Cu2C5NH4SBr in Pc by r2SCAN -> bulk modulus 26 GPa
C17H7BrMnNO4 in P-1 by r2SCAN+rVV10 -> formation energy -0.18 eV per atom
CsInBr4 in Pnma by r2SCAN+rVV10 -> net magnetic moment μ 0.00 μB per atom
film of cubic ZrIr3 (111) on trigonal GeO2 (10-10) by r2SCAN+rVV10 with HSE06 band edges (remark: this method failed a lab check: a barrier's change between two metals on one substrate) -> barrier height Φ_Bn 1.56 eV, barrier height Φ_Bp 3.87 eV